Crystal & Space group & Functional & Result \\
\hline
TcRuLi4O6 & C2, No. 5 & DFT-r2SCAN & mean Bader charge (Li) 0.90 e; mean Bader charge (Ru) 1.63 e; mean Bader charge (Tc) 2.07 e; mean Bader charge (O) -1.22 e \\
La3AsTe6 & Cmc21, No. 36 & r2SCAN+rVV10 shifted to the HSE06 gap & calculated onset above band gap 0.18 eV; onset of direct absorption at 10 per μm 1.74 eV; direct absorption at 589 nm 19 per μm; efficiency of an ideal solar cell 0.5 μm thick by direct absorption 27.2 % \\
Zr4Rh5Ir & C2/m & DFT-r2SCAN & plasma frequency 3.18 eV; rms Fermi velocity 4.10 ×10⁵ m/s; resistivity times mean free path 21.3 ×10⁻¹⁶ Ω m²; lowest plasma frequency 2.69 eV; highest plasma frequency 3.69 eV; resistivity times mean free path along best axis 16.6 ×10⁻¹⁶ Ω m² \\
V2PdNi & Cmmm & DFT-r2SCAN & elastic Debye temperature 466.2 K \\